{"formula": "MgSnAsP", "sg": "I212121", "xc": "r²SCAN+rVV10", "Mg-projected mean phonon frequency [cm-1]": 246, "Sn-projected mean phonon frequency [cm-1]": 135, "As-projected mean phonon frequency [cm-1]": 163, "P-projected mean phonon frequency [cm-1]": 270}
{"formula": "gadolinium pyrosilicate", "sg": "P41212", "xc": "r2SCAN meta-GGA", "Gd-projected mean phonon frequency [cm-1]": 142, "Si-projected mean phonon frequency [cm-1]": 580, "O-projected mean phonon frequency [cm-1]": 481}
{"formula": "Ca4AsNTe", "sg": "Cmcm", "xc": "r²SCAN+rVV10", "Ca-projected mean phonon frequency [cm-1]": 179, "As-projected mean phonon frequency [cm-1]": 115, "N-projected mean phonon frequency [cm-1]": 405, "Te-projected mean phonon frequency [cm-1]": 97}
{"formula": "ZnInAlTeSe3", "sg": "P1", "xc": "r²SCAN+rVV10", "Zn-projected mean phonon frequency [cm-1]": 138, "In-projected mean phonon frequency [cm-1]": 124, "Al-projected mean phonon frequency [cm-1]": 303, "Te-projected mean phonon frequency [cm-1]": 112, "Se-projected mean phonon frequency [cm-1]": 146}
{"formula": "magnesium orthovanadate", "sg": "Cmce", "xc": "r2SCAN meta-GGA", "Mg-projected mean phonon frequency [cm-1]": 314, "V-projected mean phonon frequency [cm-1]": 420, "O-projected mean phonon frequency [cm-1]": 461}
{"formula": "Cs4Pa3O10", "sg": "I4/mmm", "xc": "r2SCAN meta-GGA", "Cs-projected mean phonon frequency [cm-1]": 81, "Pa-projected mean phonon frequency [cm-1]": 146, "O-projected mean phonon frequency [cm-1]": 295}
{"formula": "BaAu2SiSe3S", "sg": "P1", "xc": "r²SCAN+rVV10", "Ba-projected mean phonon frequency [cm-1]": 67, "Au-projected mean phonon frequency [cm-1]": 73, "Si-projected mean phonon frequency [cm-1]": 364, "Se-projected mean phonon frequency [cm-1]": 151, "S-projected mean phonon frequency [cm-1]": 251}
{"formula": "Ge3Sb2O9", "sg": "P63/m", "xc": "r²SCAN+rVV10", "Ge-projected mean phonon frequency [cm-1]": 300, "Sb-projected mean phonon frequency [cm-1]": 163, "O-projected mean phonon frequency [cm-1]": 453}
{"formula": "Ca4GeSe5", "sg": "I4", "xc": "r²SCAN+rVV10", "Ca-projected mean phonon frequency [cm-1]": 178, "Ge-projected mean phonon frequency [cm-1]": 101, "Se-projected mean phonon frequency [cm-1]": 126}
{"formula": "SrGeSe2", "sg": "C2/c", "xc": "r²SCAN+rVV10", "Sr-projected mean phonon frequency [cm-1]": 115, "Ge-projected mean phonon frequency [cm-1]": 114, "Se-projected mean phonon frequency [cm-1]": 121}
{"formula": "InSbS", "sg": "C2/m", "xc": "r²SCAN+rVV10", "In-projected mean phonon frequency [cm-1]": 116, "Sb-projected mean phonon frequency [cm-1]": 111, "S-projected mean phonon frequency [cm-1]": 227}
{"formula": "Cs4CuAgAs2", "sg": "C2/m", "xc": "r²SCAN+rVV10", "Cs-projected mean phonon frequency [cm-1]": 57, "Cu-projected mean phonon frequency [cm-1]": 120, "Ag-projected mean phonon frequency [cm-1]": 87, "As-projected mean phonon frequency [cm-1]": 127}
{"formula": "Ba2La2NiTe2O12", "sg": "R-3", "xc": "r²SCAN+U", "Ba-projected mean phonon frequency [cm-1]": 101, "La-projected mean phonon frequency [cm-1]": 132, "Ni-projected mean phonon frequency [cm-1]": 207, "Te-projected mean phonon frequency [cm-1]": 260, "O-projected mean phonon frequency [cm-1]": 414}
{"formula": "CdBeTe2", "sg": "Pna21", "xc": "r²SCAN+rVV10", "Cd-projected mean phonon frequency [cm-1]": 98, "Be-projected mean phonon frequency [cm-1]": 417, "Te-projected mean phonon frequency [cm-1]": 113}
{"formula": "pyrochlore yttrium hafnate", "xc": "r2SCAN meta-GGA", "Y-projected mean phonon frequency [cm-1]": 146, "Hf-projected mean phonon frequency [cm-1]": 161, "O-projected mean phonon frequency [cm-1]": 422}
{"formula": "Nd2MgRuO6", "sg": "P21/c", "xc": "r2SCAN meta-GGA", "Nd-projected mean phonon frequency [cm-1]": 130, "Mg-projected mean phonon frequency [cm-1]": 347, "Ru-projected mean phonon frequency [cm-1]": 260, "O-projected mean phonon frequency [cm-1]": 407}
{"formula": "Fe(PO4)F", "sg": "C2/c", "xc": "r²SCAN+U", "Fe-projected mean phonon frequency [cm-1]": 249, "P-projected mean phonon frequency [cm-1]": 546, "O-projected mean phonon frequency [cm-1]": 461, "F-projected mean phonon frequency [cm-1]": 288}
{"formula": "Sb8Se3S9", "sg": "P-1", "xc": "r²SCAN+rVV10", "Sb-projected mean phonon frequency [cm-1]": 102, "Se-projected mean phonon frequency [cm-1]": 135, "S-projected mean phonon frequency [cm-1]": 209}
{"formula": "Ca2MnSbO6", "sg": "P21/m", "xc": "r²SCAN+U", "Ca-projected mean phonon frequency [cm-1]": 215, "Mn-projected mean phonon frequency [cm-1]": 262, "Sb-projected mean phonon frequency [cm-1]": 248, "O-projected mean phonon frequency [cm-1]": 420}
{"formula": "SrIrCl6", "sg": "C2/c", "xc": "r²SCAN+rVV10", "average phonon frequency ⟨ω⟩ [cm-1]": 176, "TD derived from the average phonon frequency [K]": 338, "max. phononic bandgap width [cm-1]": 46, "zero-point vibrational energy [meV/atom]": 32.7, "constant-volume specific heat capacity at 298 K [J/g·K]": 0.376}
{"formula": "KCoO2", "sg": "P4/nmm", "xc": "r²SCAN+U", "K-projected mean phonon frequency [cm-1]": 142, "Co-projected mean phonon frequency [cm-1]": 261, "O-projected mean phonon frequency [cm-1]": 390}
{"formula": "Mg2ZnMoN4", "sg": "I-42m", "xc": "r2SCAN meta-GGA", "Mg-projected mean phonon frequency [cm-1]": 328, "Zn-projected mean phonon frequency [cm-1]": 162, "Mo-projected mean phonon frequency [cm-1]": 284, "N-projected mean phonon frequency [cm-1]": 537}
{"formula": "Ba4Ir2O9", "sg": "P-3m1", "xc": "r2SCAN meta-GGA", "average phonon frequency ⟨ω⟩ [cm-1]": 274, "TD derived from the average phonon frequency [K]": 525, "max. phononic bandgap width [cm-1]": 129, "zero-point vibrational energy [meV/atom]": 50.9, "constant-volume specific heat capacity at 298 K [J/g·K]": 0.290}
{"formula": "TaVO4", "sg": "C2/m", "xc": "r²SCAN+U", "Ta-projected mean phonon frequency [cm-1]": 190, "V-projected mean phonon frequency [cm-1]": 298, "O-projected mean phonon frequency [cm-1]": 455}